optB88-vdW gives orthorhombic cerium tritelluride (Cmcm, No. 63) a Ce spin magnetic moment ms of 0.79 μB.
PBE gives tetragonal cerium dicarbide (I4/mmm, No. 139) a Ce spin magnetic moment ms of 0.00 μB. Experimentally, it has an ordered moment of 1.74 μB (tetragonal, for Ce, 4.2 K).
revPBE+D3 gives monoclinic CeWO4Cl (Pc, No. 7) (remark: D3 may have made this false) a Ce spin magnetic moment ms of 0.88 μB.